DFT results

[r²SCAN] ordered Sr0.8Ca0.2Mg (space group P4/mmm): reflectivity (450 nm) = 58 %, reflectivity (550 nm) = 61 %, reflectivity (633 nm) = 55 %, reflectivity (650 nm) = 54 %
[rVV10] rock-salt hafnium monocarbide (space group Fm-3m): calculated Eg = 0.00 eV
[r²SCAN+rVV10] C17H13N3OS (space group P21/m): mean Bader charge on carbon atoms = 0.21 e, mean Bader charge on hydrogen atoms = 0.08 e, mean Bader charge on oxygen atoms = -1.11 e, mean Bader charge on nitrogen atoms = -1.27 e, mean Bader charge on sulfur atoms = 0.40 e
[r²SCAN] calcium ferrite-type CaAl2O4 (space group Pnma): phonon free energy Fph(50 K) = 82 meV/atom, phonon free energy Fph(100 K) = 82 meV/atom, phonon free energy Fph(200 K) = 78 meV/atom, phonon free energy Fph(298 K) = 68 meV/atom, phonon free energy Fph(600 K) = 5 meV/atom, phonon free energy Fph(1000 K) = -132 meV/atom
[r²SCAN] NaInF3 (space group C2/m): formation energy relative to the convex hull = 33 meV/atom, energy of cohesion = 3.91 eV atom⁻¹, ρ_calc = 4.12 g/cc
[GGA-PBEsol] Co2NiPd (space group P21/m): longitudinal sound velocity vl (polycrystalline) = 5.869 km/s, isotropic aggregate VS = 3.095 km/s, Debye temperature ΘD from the average sound velocity = 455.0 K
[r²SCAN+rVV10] In3GaBi2 (space group Pmc21): In 5s partial density of states at the Fermi level per eV per In atom = 0.11, In 5p partial density of states at the Fermi level per eV per In atom = 0.22, Ga 4s partial density of states at the Fermi level per eV per Ga atom = 0.087, Ga 4p partial density of states at the Fermi level per eV per Ga atom = 0.25, Bi 6s partial density of states at the Fermi level per eV per Bi atom = 0.037, Bi 6p partial density of states at the Fermi level per eV per Bi atom = 0.32
[r²SCAN] CaH2P4O12 (space group P21/c), at 300 K: volumetric specific heat at constant volume = 1.86 MJ/(m³ K)